At the r2SCAN level, Hf2V3Pt (space group R-3m, no. 166) shows a lowest optical-branch frequency at the BZ center (negative for an imaginary mode) of 113.8 cm^-1.
At the r2SCAN level, LaPt2Ga5 (space group Immm, no. 71) shows a stiffness coefficient c44 of 41.8 GPa, a stiffness coefficient c55 of 42.2 GPa and a stiffness coefficient c66 of 56.5 GPa.
At the r2SCAN+rVV10 level, a BiITe/In2Se3-tet van der Waals heterostructure shows an interlayer adhesion energy of 11.53 meV/Å² and an interlayer distance of 3.618 Å.
At the r2SCAN+rVV10 level, ordered GeSe0.75S0.25 (space group P-1, no. 2) shows a volume per atom of 23.0 Å³ per atom.
At the LAK level, Fe2CrCSn (space group P4/mmm) shows a DOS near E_F (about ±0.2 eV) of 0.604 states/eV per atom, a near-E_F spin polarization of -9.50 % and a largest local spin magnetic moment μ_spin of 2.732 μB.
At the r2SCAN level, Ru5ZnSi4 (space group P4/mmm) shows a 4d orbital population per Ru atom (occupied states) of 7.6, a DOS-weighted average of E − E_F over occupied Ru 4d states of -2.85 eV, a 3d orbital population per Zn atom (occupied states) of 9.9, a DOS-weighted average of E − E_F over occupied Zn 3d states of -7.06 eV, a 3p orbital population per Si atom (occupied states) of 2.6 and a DOS-weighted average of E − E_F over occupied Si 3p states of -5.01 eV.
At the r2SCAN+rVV10 with HSE06 band edges level, S on O's site in C6H3Cl2OTl (space group P21/c) (in equilibrium with the phases into which the crystal would decompose) (remark: Its formation energy is below zero at every Fermi level, so either the crystal takes up this defect in bulk, or a competing phase that would limit it isn't listed) shows a defect formation energy with E_F halfway between the VBM and CBM of -0.23 eV.
According to r2SCAN+rVV10, Ti7VN8 (space group Fm-3m, no. 225) has a total magnetic moment per atom of 0.07 μB per atom.
According to revTPSS, TiCuAl2 (space group P4/mmm) (on the lattice of ScCuAl2) has a calculated energy band gap of 0.00 eV.
According to r2SCAN, Pd4PtSn (space group Cmmm, no. 65) has a bulk elastic modulus of 183 GPa.
At the B1WC level, CaAgBiO4 (space group I-4, no. 82) (remark: doubtful: it relaxed to a cell whose proportions differ from the given one's by over 8%) shows a calculated energy band gap of 1.73 eV.
According to r2SCAN+rVV10 and r2SCAN, SrCuSbSe3 (space group P21/m, no. 11) has a wavenumber ν̃ of the most intense IR line of 109 cm^-1, an IR intensity of the most intense mode of 522 km/mol, a total IR intensity of 2257 km/mol and a wavenumber of the highest-lying longitudinal polar phonon of 203 cm^-1.